DFT results

NiZn3 (P63/mmc), (10-10) surface | DFT (r2SCAN) | ΔE_CO* (r2SCAN) -1.08 eV